Calculated properties

Compound & Space group & Theory & Result \\
\hline
CaLa2AgAu5 & Amm2 & HSE & conventional cell volume (18 atoms) 437.2 Å³ \\
scandium zirconium gallium oxide Sc$_2$ZrGaO & No. 123 & GGA-PBEsol & volume of the unit cell (Z = 1) 80.93 Å³; volume per atom 16.19 Å³ \\
Zn$_3$(PO$_4$)$_2$ & No. 14 & r²SCAN & volume of the unit cell (Z = 2) 287.8 Å³ \\
zinc blende ZrC & No. 216 & SCAN & unit cell volume 130.4 Å³; number of formula units Z 4 \\